DFT results

strontium tantalum oxynitride [Cc], at T = 600 K; r2SCAN; median mean free path Λ of thermal energy carriers: 1.6 nm; median group velocity of heat-carrying phonons: 2.8 km s⁻¹; median lifetime of heat-carrying phonons: 1.1 ps
Ba4AgSb3O12 [Im-3m], at 300 K; r2SCAN; median mean free path Λ of thermal energy carriers: 2.1 nm; median group velocity of heat-carrying phonons: 2.2 km s⁻¹; median lifetime of heat-carrying phonons: 1.2 ps
ZnSiTeO₆ [P3̄1c], at T = 600 K; r2SCAN; median mean free path Λ of thermal energy carriers: 12 nm; median group velocity of heat-carrying phonons: 3.6 km s⁻¹; median lifetime of heat-carrying phonons: 3.1 ps
Ba₂SrBi₂ intermetallic [P3̄m1], at T = 600 K; r2SCAN+rVV10; median mean free path Λ of thermal energy carriers: 9.2 nm; median group velocity of heat-carrying phonons: 1.5 km s⁻¹; median lifetime of heat-carrying phonons: 5.3 ps
lead zirconate [P2₁/c], at T = 600 K; r2SCAN; median mean free path Λ of thermal energy carriers: 12 nm; median group velocity of heat-carrying phonons: 2.1 km s⁻¹; median lifetime of heat-carrying phonons: 6.2 ps